Formula	Space group	Method	Remark	Result
rocksalt boron phosphide	-	GGA-PBEsol	-	conventional cell volume 79.01 Å³; number of formula units Z 4
Ti2ReHg	P4/mmm	r²SCAN	-	conventional cell volume 66.84 Å³; number of formula units Z 1; volume per atom 16.71 Å³
SrSnSe3	Pm-3m	PET-MAD-S 1.6 (machine-learned potential)	-	conventional cell volume (Z = 1) 146.1 Å³; volume per atom 29.23 Å³
B2NAs	R3m	GGA-PBEsol	-	conventional cell volume (hexagonal axes) 116.2 Å³; number of atoms in the cell 12
In4GaSb5	R3m	GGA-PBE	-	conventional cell volume (hexagonal axes) 1057 Å³; number of formula units Z 3; volume per atom 35.23 Å³
Pd2Co2Ni2Si2Ge	Pm	r²SCAN	doubtful: a missing or small moment may come from starting with too little spin, or none	conventional cell volume (Z = 1) 110.1 Å³
AlB2-type manganese diboride	-	DFT-LDA	-	conventional cell volume 21.65 Å³; number of formula units Z 1
CaScTaAu2	I-4m2	GGA-PBEsol	-	conventional cell volume 223.5 Å³; number of formula units Z 2; volume per atom 22.35 Å³